crystal & symmetry & theory & remark & electron effective mass m* [m_e] \\
\hline
LaAuCdSb$_{2}$ & No. 156 & r²SCAN & doubtful: the gap is so narrow that the bands may be inverted & 0.04 \\